r2SCAN predicts that trigonal SnNa2STe2 (space group P3m1, No. 156) has a unit cell volume (Z = 1) of 166.7 Å³.
SevenNet-0 (machine-learned potential) predicts that orthorhombic GeTiSe4 (space group Cmmm, No. 65) has a unit cell volume (12 atoms) of 289.4 Å³.
EAM (force field) predicts that CuAu3 (space group Pm-3m) has a unit cell volume of 62.84 Å³ and a number of formula units Z of 1.
PBEsol gives A15 GaMo3 (space group Pm-3n, No. 223) a unit cell volume of 118.6 Å³, a number of formula units Z of 2 and a volume per atom of 14.83 Å³.